Calculated properties

hybrid DFT (HSE06) gives Ir1 La1 O5 Y1 [C2/m, monoclinic] a calculated band gap of 1.36 eV.